Simulation summary

According to PBEsol, RuRh4Ni5 [P3m1] (+2.25% biaxial strain in the (0001) plane) has a DOS within ~0.2 eV of E_F of 1.704 states/eV per atom, a spin polarisation of the electronic states near the Fermi level of -33.53 %, a highest spin moment of any atom of 0.789 μ_B, a ΔE vs. the undeformed cell of 16.30 meV atom⁻¹ and a mean biaxial stress (tension positive) of 9.035 GPa.
At the r2SCAN+rVV10 level, a ZrN (100) (Fm-3m)/YCuS2 (100) (Pnma) junction shows a shortest nearest-neighbour distance across the interface of 2.66 Å and an interfacial dipole energy of -1.69 eV.
At the r2SCAN level, Sn4Au4Sc3 [Immm, no. 71] shows a Sn 5p orbital occupancy per atom of 3.2 and a mean energy of the filled tin 5p states measured from the Fermi level of -3.43 eV.
According to PBE, rutile-type cobalt difluoride has an elastic modulus C33 of 181 GPa, an elastic modulus C44 of 33.0 GPa and an elastic modulus C66 of 77.1 GPa.
According to r2SCAN with hybrid band edges, after melting in r2SCAN, the GaAs/a-Sc2Zr2O7 interface (remark: this method failed its lab check) has a barrier height for electrons going from GaAs to Sc2Zr2O7 of 1.726 eV and a barrier height for holes going from GaAs to Sc2Zr2O7 of 2.839 eV.
According to r2SCAN+rVV10 with HSE06 band edges, Sc2O3 (110) (Ia-3) on a B (11-20) (R-3m) substrate has a barrier height for holes going from Sc2O3 to B of -4.34 eV and a barrier height for electrons going from B to Sc2O3 of -0.709 eV.
According to vdW-DF3-opt1, HfSi5CGe5 [P3m1, no. 156] (remark: doubtful: it includes the strain energy of another functional's geometry) has a formation energy per atom of 0.29 eV/atom.
According to r2SCAN, Mo3NiPtN [P213] has a CIELAB lightness L* of 84, an a* value of -1, a b* value of 1 and a CIELAB chroma of 1.
According to r2SCAN, PbHgLi2Te4 [I-42m, no. 121] has a crystal density of 5.729 g cm⁻³, an average nearest-neighbour interatomic distance of 2.768 Å, a cell parameter a of 6.488 Å, a unit cell dimension c of 12.84 Å and a mean interatomic distance between lithium and its 4 nearest neighbouring atoms of 2.734 Å.
According to r2SCAN+rVV10, a Sr2ZnN2 (110) (I4/mmm)/BeO (10-10) (P6_3mc) junction has a work per unit area to separate the interface into two free surfaces of 0.87 J/m², a shortest nearest-neighbour distance across the interface of 1.75 Å and an interfacial dipole energy of -1.14 eV.
According to HSE06, ordered Zr0.5Ti0.5S2 [Imma, no. 74] has a computed band-gap energy of 0.57 eV.
At the HSE06 level, a Ge_La-Hf_La pair in hexagonal lanthanum(III) oxide shows a metastable (2+/+) thermodynamic transition level above the valence band edge of 4.02 eV and a metastable (2+/+) thermodynamic transition level below the conduction band edge of 1.29 eV.